Computed values

LuNbO4 in Cmc21 | PBEsol | lowest optical phonon at the zone centre (negative if imaginary): 64.19 cm⁻¹ | mean electronic relative permittivity: 5.176 | long-wavelength refractive index (mean over directions): 2.275
Ca2CuLiN2 in P42/mnm | r²SCAN | electron effective mass: 0.87 electron masses
Pa3Pu2O9 in I-4m2 | r²SCAN+U | site moments (Pu): 4.53 μB
Cu3P2O8 in P-1 | PBEsol+SOC (remark: not the ground state) | magnetic moment: 0.14 μB per atom
LiBC in P63/mmc, at 600 K | r²SCAN | cubic forces at classical thermal displacements percent of harmonic: 14 | four phonon percent of heat carrying phonons scattering: 17 | tunnelling percent of conductivity: 1
ordered CaIn0.5Ga3.5 in P-4m2 | r²SCAN | formation energy: -0.39 eV per atom
MFM-300(V(IV)) (C16H6O10V2) | r²SCAN+rVV10 | electron mass (along c): 0.43 m_e
Ca8Au2Al in C2/m | r²SCAN | mean Bader basin volume (Ca): 19.5 Å³ | mean Bader basin volume (Au): 62.1 Å³ | mean Bader basin volume (Al): 71.2 Å³
BaSn(SO4)2 in P-3 | r²SCAN | energy above hull: 91 meV/atom | cohesive energy: 4.72 eV/atom | density: 3.92 g/cm³ | formation energy with spin-orbit coupling: -1.887 eV/atom
vertical WSSe/MoTe2 heterostructure of monolayers | HSE06 with r²SCAN's spin-orbit shift | calculated lower sheet's gap: 1.367 eV | calculated upper sheet's gap: 1.904 eV
Br6KNaTh in P-31c | r²SCAN+rVV10 | electron density of states mass: 35 m_e | effective density of conduction states at 300 K: 5.3e+21 per cm³ | distance to the next conduction band: 0.00 eV | hole mass: 9.8 m_e | hole density of states mass: 24 m_e | effective density of valence states at 300 K: 3e+21 per cm³
CaTi(BO3)2 in R-3 | HSE06 | calculated least direct gap: 4.91 eV
TiFe3Rh4 in P4/mmm | r²SCAN | log moment slope with log volume: 0.32 | hydrostatic bulk modulus: 206 GPa
Ta3V3Pt2 in R32 | r²SCAN | net spin moment (with spin-orbit coupling): 0.62 μB per formula unit
Au2CaPd in P4/mmm | r²SCAN | interband ε2 (0.5 eV): 52 | interband ε2 (0.75 eV): 40 | interband ε2 (1 eV): 38 | interband ε2 (1.25 eV): 31 | interband ε2 (1.5 eV): 25 | interband ε2 (2 eV): 9.4
Na2Cu2ZrS4 in C2/m, interstitial H, in the growth that favours it most | r²SCAN with HSE06 band edges | formation energy with Fermi level in mid gap: 1.36 eV
C5P4 in R3c | r²SCAN+D3(BJ) | volume: 21.6 Å³ per atom
BiSc5Te4 in Immm | r²SCAN+rVV10 (remark: metallic, and in good metals electrons carry most of the heat) | bulk over shear modulus: 1.96 | longitudinal sound speed: 4.34 km/s | transverse sound speed: 2.39 km/s | mean sound speed: 2.66 km/s | Debye temperature: 269 K | minimum lattice thermal conductivity: 0.59 W/(m K)
MgBe2S3 in Cc, at 600 K | r²SCAN | frequency below which heat is carried (50%): 81 cm-1 | frequency below which heat is carried (90%): 235 cm-1
Ca2CdTe6Zn3 in P3m1 | r²SCAN+D4 | hole mass (harmonic mean over directions): 0.378 m_e
chalcopyrite CdSb2Sn, (001) slab, 2 Sb termination above CdSn | r²SCAN+rVV10 | work function: 4.84 eV
Cd4S6Si in Cc, holes | HSE06 with spin–orbit coupling | highest power factor over relaxation time (300 K): 11 ×10¹⁰ W/(m K² s) | highest power factor over relaxation time (600 K): 27 ×10¹⁰ W/(m K² s) | highest power factor over relaxation time (900 K): 37 ×10¹⁰ W/(m K² s)
MgRh2Al2 in P4/mbm | r²SCAN | mean Bader charge (Mg): 1.56 e | mean Bader charge (Rh): -2.59 e | mean Bader charge (Al): 1.81 e
AgZn4Pd2AuO8 in Pmmm | HSE06 | calculated band gap: 1.95 eV